{"formula": "CeOsSi3", "sg": "I4mm, no. 107", "xc": "r2SCAN", "magnetic moment [μB/atom]": 0.00}
{"formula": "GeLaNRu2", "sg": "Cmcm, no. 63", "case": "(100) facet, 3.9 Å film", "xc": "HSE06", "calculated bandgap [eV]": 0.00}
{"formula": "C2H12GaN2O11P3", "sg": "Cc, no. 9", "xc": "r2SCAN+rVV10", "electric field gradient Vzz at Ga [×10²¹ V/m²]": -1.11, "Ga quadrupolar asymmetry parameter ηQ": 0.99, "Ga quadrupolar coupling magnitude [MHz]": 4.57, "maximum gallium nuclear quadrupole resonance (NQR) frequency [MHz]": 2.64}
{"formula": "CuAu-ordered AlGaN2", "case": "1 + 1 superlattice", "xc": "LDA", "static dielectric constant": 9.1}
{"formula": "BiIn5S2Te7", "sg": "Cm, no. 8", "xc": "HSE06+D3(BJ)", "calculated lowest direct bandgap [eV]": 0.774}
{"formula": "lindbergite (MnC2O4·2H2O)", "xc": "r2SCAN+U+rVV10", "G [GPa]": 14.6, "E [GPa]": 38.1, "Poisson's ratio": 0.30, "ρ_calc [g/cm³]": 2.45, "bulk modulus [GPa]": 20.0, "A^U": 7.0}
{"formula": "monoclinic GeP", "sg": "C2/m, no. 12", "case": "point defect Si_P, site 4i at 0.34 0 0.32, in the growth that favours it most", "xc": "r2SCAN+rVV10 with HSE06 band edges", "formation energy at the VBM for charge state 0 [eV]": 1.55, "formation energy at the VBM for charge state -1 [eV]": 1.58}
{"formula": "Ag3CdO4", "sg": "P-43n, no. 218", "xc": "r2SCAN", "E_f [eV per atom]": -0.41}
{"formula": "Ba2BiInO6", "sg": "Fm-3m, no. 225", "xc": "HSE06", "high-frequency dielectric constant": 4.76, "refractive index (RI)": 2.18, "refractive index anisotropy (Δn)": 0.000, "normal-incidence reflectance below the band gap": 0.138, "αe [Å³ per formula unit]": 20.1}
{"formula": "GeMnPt3", "sg": "P-1, no. 2", "xc": "r2SCAN", "Ge 4p electron count per atom (filled states)": 2.9, "band center ε_4p − EF of occupied Ge states [eV]": -5.14}
{"formula": "Ca2GeO4", "sg": "Pnma", "case": "Ca migration by the vacancy mechanism, charge: 2, path: the easiest", "xc": "HSE06 on a learned potential's paths", "migration energy [eV]": 1.03}
{"formula": "CsTeTl", "sg": "P3m1, no. 156", "case": "(11-20) facet, 14.9 Å film", "xc": "HSE06", "surface energy σ [J/m^2]": 0.11}